DFT results

Q: What does r²SCAN+rVV10 give for C11H11N5O5 (P-1, No. 2)?
A: The energy above hull is 237 meV/atom, the cohesive energy is 4.97 eV/atom and the density is 1.69 g/cm³.

Q: What does r²SCAN give for Rb2Sr2IrO6 (C2/m, No. 12)?
A: The energy above hull is 43 meV/atom, the cohesive energy is 4.54 eV/atom, the density is 5.15 g/cm³ and the formation energy with spin-orbit coupling is -1.889 eV/atom.

Task: estimate the r²SCAN result for MgScAlO4 (Imma, No. 74).
Answer: energy above hull 78 meV/atom, cohesive energy 6.31 eV/atom and density 3.62 g/cm³

Task: estimate the r²SCAN+rVV10 result for YBi3O4Cl4 (Pmm2, No. 25).
Answer: energy above hull 1 meV/atom, cohesive energy 4.40 eV/atom, density 6.98 g/cm³ and formation energy with spin-orbit coupling -1.897 eV/atom

Task: estimate the r²SCAN result for AuAsO4 (I-4, No. 82).
Answer: energy above hull 51 meV/atom, cohesive energy 3.70 eV/atom, density 6.85 g/cm³ and formation energy with spin-orbit coupling -0.775 eV/atom

Task: estimate the r²SCAN result for PrHo3S6 (P21/m, No. 11) (remark: 4f levels left out).
Answer: energy above hull 0.0 meV/atom and density 5.84 g/cm³

Q: What does r²SCAN+U+rVV10 give for Rb3Cr2Br9 (P63/mmc)?
A: The energy above hull is 0.0 meV/atom and the density is 4.21 g/cm³.

Task: estimate the r²SCAN result for K3AmF7 (Cm, No. 8).
Answer: energy above hull 17 meV/atom, cohesive energy 4.31 eV/atom, density 3.95 g/cm³ and formation energy with spin-orbit coupling -3.354 eV/atom

Q: What does r²SCAN+U give for K3Mg2NiF9 (P-3m1, No. 164)?
A: The energy above hull is 2 meV/atom and the density is 3.45 g/cm³.

Task: estimate the r²SCAN+rVV10 result for RbBiBe2Cl8 (R-3, No. 148).
Answer: energy above hull 25 meV/atom, cohesive energy 3.46 eV/atom, density 3.36 g/cm³ and formation energy with spin-orbit coupling -1.617 eV/atom

Q: What does r²SCAN give for Rb2LiRhF6 (Fm-3m, No. 225)?
A: The energy above hull is 0.0 meV/atom, the cohesive energy is 4.04 eV/atom and the density is 4.73 g/cm³.

Q: What does r²SCAN give for Zr2ON2 (P1, No. 1)?
A: The energy above hull is 0.0 meV/atom, the cohesive energy is 7.16 eV/atom and the density is 5.76 g/cm³.